Calculated properties

Q: What does DFT-r2SCAN give for cubic CrAl10 intermetallic [Fd-3m]?
A: The conventional cell volume is 2904 Å³ and the number of formula units Z is 16.